Au2 Cl6 Zr1 (P3̄m1) was studied in SCAN, where its cell volume equals 308.1 Å³, its number of formula units Z equals 1 and its volume per atom equals 34.24 Å³.
Within r²SCAN+U+rVV10, Cl7 Rb1 Ti2 (P2₁/m) is found to have a cell volume (20 atoms) of 509.0 Å³.
Within r2SCAN, Co2TiGe (Fm-3m) is found to have a cell volume of 195.4 Å³, a number of atoms in the cell of 16 and a volume per atom of 12.21 Å³.
Mg2 Pd3 Sn1 (P3̄m1) was studied in r2SCAN, where its cell volume equals 98.28 Å³ and its number of formula units Z equals 1.
bcc lanthanum was studied in r2SCAN, where its cell volume (2 atoms) equals 76.70 Å³.
Nb2 W5 (R3̄m) was studied in r2SCAN, where its cell volume (hexagonal axes) equals 344.8 Å³ and its number of atoms in the cell equals 21.
Mo1 O12 Se3 Y2 (P1̄) was studied in r2SCAN, where its cell volume (Z = 2) equals 474.1 Å³.
Within r²SCAN0, Y₂W₃O₁₂ (yttrium tungstate) (P1̄) is found to have a cell volume (Z = 2) of 555.6 Å³.
HfTiO4 (P21/c) was studied in r2SCAN, where its cell volume equals 269.3 Å³ and its number of atoms in the cell equals 24.
Cd1 Ge11 Se12 (Pmc2₁) was studied in r²SCAN+rVV10, where its cell volume equals 1152 Å³ and its number of formula units Z equals 2.
C1 Mn6 (P3̄1m) was studied in HSEsol, where its cell volume (Z = 1) equals 65.39 Å³.
Br2 Cl4 Cs2 Ir1 (I4/mmm) was studied in PBEsol, where its cell volume (18 atoms) equals 541.1 Å³ and its volume per atom equals 30.06 Å³.
rock-salt ZrN (Fm-3m) was studied in PW91, where its cell volume equals 96.28 Å³, its number of atoms in the cell equals 8 and its volume per atom equals 12.03 Å³.
Within PET-OMat-S (machine-learned potential), Heusler MnFe2Al (Fm-3m) (remark: not the ground state) is found to have a cell volume of 183.5 Å³, a number of formula units Z of 4 and a volume per atom of 11.47 Å³.
Ag1 Al2 Cu1 (R3m) was studied in MACE-MPA-0 (machine-learned potential), where its cell volume (hexagonal axes) equals 186.6 Å³ and its number of atoms in the cell equals 12.
Within SevenNet-0 (machine-learned potential), CrCl3 (Pm-3m) (remark: not the ground state) is found to have a cell volume (4 atoms) of 109.0 Å³ and a volume per atom of 27.25 Å³.
Within r2SCAN, Ag4 Pt5 (I4/mmm) is found to have a cell volume (Z = 2) of 287.5 Å³.
Bi1 Pd1 (R3m) was studied in r2SCAN, where its cell volume (hexagonal axes) equals 426.1 Å³ and its number of formula units Z equals 9.
Within r²SCAN+D4, B21 Cd1 N21 (P3) is found to have a cell volume of 504.4 Å³, a number of atoms in the cell of 43 and a volume per atom of 11.73 Å³.
Ga1 K1 O1 Se1 (Pmm2) was studied in MACE-MPA-0 (machine-learned potential), where its cell volume (4 atoms) equals 90.45 Å³ and its volume per atom equals 22.61 Å³.
Within EAM (force field), Al5 Cu1 W2 (P4/mmm) is found to have a cell volume (8 atoms) of 129.3 Å³.
Within r²SCAN+D3(BJ)-ATM, orthorhombic calcium chloride (Pnnm) is found to have a cell volume (Z = 2) of 165.0 Å³.
Al1 Ga1 La1 (Amm2) was studied in r2SCAN, where its cell volume equals 148.2 Å³ and its number of formula units Z equals 2.
Within r2SCAN, C4 Nd3 Th2 (Immm) is found to have a cell volume of 385.0 Å³ and a number of atoms in the cell of 18.
Within r²SCAN+rVV10, Ge1 In2 Se2 (R3m) is found to have a cell volume (hexagonal axes) of 843.3 Å³ and a number of formula units Z of 6.
Ba2 Np1 O6 Sr1 (P2₁/c) was studied in r²SCAN+U, where its cell volume equals 344.6 Å³ and its number of atoms in the cell equals 20.
Within PET-OMat-S (machine-learned potential), Cr2 Ni5 Rh1 (I4/mmm) is found to have a cell volume of 185.1 Å³, a number of formula units Z of 2 and a volume per atom of 11.57 Å³.
Within PBEsol, As3 Sc4 Se1 (Pm3̄m) is found to have a cell volume of 158.3 Å³ and a number of formula units Z of 1.
SrMgPF (P4/nmm) was studied in HSE06, where its cell volume equals 159.0 Å³ and its number of atoms in the cell equals 8.
Mg3 S2 Se1 (Cc) was studied in r²SCANh, where its cell volume equals 569.8 Å³ and its number of atoms in the cell equals 24.
Within HSE06, Co8 O32 Os1 S7 (Pm) is found to have a cell volume of 556.3 Å³ and a number of formula units Z of 1.
Within PBEsol, Ag2 Fe1 S4 Si1 (Fmm2) is found to have a cell volume of 632.0 Å³ and a number of formula units Z of 4.